Simulation summary

| Crystal | Space group | Theory | net spin moment [μ_B/atom] |
|---|---|---|---|
| Ti4CoAg | P4/mmm | PBEsol+SOC | 0.06 |
| PdTe4 | P-3m1, trigonal | r²SCAN+rVV10 | 0.00 |